First-principles data

DFT (r2SCAN) run on Ga₅AlSb₆ [No. 156] finished: cell volume V = 347.5 Å³, number of formula units Z = 1
r2SCAN+D4 run on As₃PO₂S₄ [No. 11] finished: cell volume V (20 atoms) = 454.2 Å³
DFT (PBEsol) run on KNaUCl₆ [No. 8] finished: cell volume V (18 atoms) = 538.4 Å³
DFT (r2SCAN) run on Mg₄Zn₄Te₃Se₅ [No. 1] finished: cell volume V = 428.5 Å³, number of atoms in the cell = 16, volume per atom = 26.78 Å³
DFT (r2SCAN) run on rock-salt titanium mononitride finished: cell volume V (Z = 4) = 75.82 Å³
PET-MAD-S 1.6+D3(BJ) (machine-learned potential) run on marcasite-type RuP2 [Pnnm] finished: cell volume V = 86.04 Å³, number of atoms in the cell = 6
SevenNet-l3i5 (machine-learned potential) run on calcite lutetium borate [No. 167] finished: cell volume V (hexagonal axes, 30 atoms) = 340.6 Å³
DFT (r2SCAN) run on HfAu₃ [No. 59] finished: cell volume V = 143.2 Å³, number of atoms in the cell = 8, volume per atom = 17.90 Å³
r2SCAN+rVV10 run on chalcopyrite magnesium silicon phosphide finished: cell volume V = 331.7 Å³, number of formula units Z = 4, volume per atom = 20.73 Å³
r2SCAN+SOC run on Ta₄ZrVN₆ [No. 174] finished: cell volume V (Z = 1) = 135.2 Å³
DFT (r2SCAN) run on Li₃Ba [No. 164] finished: cell volume V (Z = 3) = 405.6 Å³
DFT (PBEsol) run on BaSr₃Bi₂O [No. 71] finished: cell volume V (Z = 2) = 452.7 Å³
DFT (r2SCAN) run on LiAg₂Sb [No. 225] finished: cell volume V (Z = 4) = 305.1 Å³, volume per atom = 19.07 Å³
GFN1-xTB (tight binding) run on Si9C [Cm] finished: cell volume V (20 atoms) = 387.3 Å³
DFT (r2SCAN) run on NaTi₃W₂Fe₂Co₃As₆ [No. 156] finished: cell volume V (17 atoms) = 269.4 Å³
DFT (r2SCAN) run on CdZn7Te8 [P3m1] finished: cell volume V = 470.1 Å³, number of formula units Z = 1